Calculations on K$_{2}$CdGeSe$_{4}$ (space group I$\bar{4}$2m) with DFT (r2SCAN) yield a unit cell volume of 445.2 Å³ and a number of atoms in the cell of 16.
Calculations on Ra$_{2}$LuNbO$_{6}$ (space group P6$_{3}$mc) with DFT (r2SCAN) yield a unit cell volume (20 atoms) of 328.8 Å³.
Calculations on Mg$_{4}$NiTl (space group I422) with DFT (PBEsol) yield a unit cell volume (12 atoms) of 239.8 Å³.
With hybrid DFT (HSE06), we obtain for ScInWO$_{6}$ (space group P$\bar{3}$1c) a unit cell volume (18 atoms) of 214.2 Å³.
With MS1, we obtain for ZrIr2Si2 (space group I4/mmm) a unit cell volume of 153.3 Å³, a number of formula units Z of 2 and a volume per atom of 15.33 Å³.
With BEEF-vdW, we obtain for Nb$_{4}$Pd$_{9}$Pt$_{3}$ (space group Cm) a unit cell volume of 509.7 Å³ and a number of atoms in the cell of 32.
Calculations on L21 TiCu$_{2}$Al with EAM (force field) yield a unit cell volume of 232.1 Å³, a number of atoms in the cell of 16 and a volume per atom of 14.50 Å³.
With r2SCAN+rVV10, we obtain for NaPb$_{2}$CeTe$_{4}$ (space group P2/m) a unit cell volume (8 atoms) of 270.5 Å³.
With DFT (PBEsol), we obtain for ellisite (Tl$_{3}$AsS$_{3}$) a unit cell volume (hexagonal axes, 21 atoms) of 539.1 Å³.
Calculations on SnWO$_{5}$ (space group Pmm2) with DFT (PBE) yield a unit cell volume of 187.5 Å³, a number of atoms in the cell of 14 and a volume per atom of 13.39 Å³.
Calculations on MgPa$_{2}$O$_{6}$ (space group C2/c) with r2SCAN0 yield a unit cell volume of 442.4 Å³, a number of atoms in the cell of 36 and a volume per atom of 12.29 Å³.
With rMS-RPBEl, we obtain for Rb$_{2}$N$_{3}$I (space group P4/mbm) a unit cell volume of 373.9 Å³ and a number of formula units Z of 2.
With r2SCAN+D4, we obtain for As$_{4}$S$_{7}$ (space group P1) a unit cell volume (11 atoms) of 329.9 Å³.
Calculations on AgTaO$_{3}$ (silver tantalate) (space group R$\bar{3}$c) with DFT (r2SCAN) yield a unit cell volume (hexagonal axes) of 363.3 Å³, a number of formula units Z of 6 and a volume per atom of 12.11 Å³.
With DFT (PBE), we obtain for Ir$_{2}$GaPb (space group P$\bar{6}$m2) a unit cell volume of 76.84 Å³, a number of atoms in the cell of 4 and a volume per atom of 19.21 Å³.
With DFT (r2SCAN), we obtain for WN (tungsten mononitride) (space group P$\bar{6}$2m) a unit cell volume (6 atoms) of 65.32 Å³.